With r2SCAN+U, we obtain for PbCu2MoO6 (space group Pbca) a net magnetic moment μ of 0.00 μB per atom.
Calculations on rhombohedral NiMnSe3 (space group #148) with r²SCAN yield a net magnetic moment μ of 0.60 μB per atom.
With r2SCAN+rVV10, we obtain for C8H24MnN2Se10Sn4 (space group I-4) a net magnetic moment μ of 0.00 μB per atom.
Calculations on Y3CSb (space group Cmcm) with r²SCAN yield a net magnetic moment μ of 0.00 μB per atom.